Simulation summary

CuRuMg₄La₂ (space group Amm2) | r2SCAN | V/N: 23.4 Å^3/atom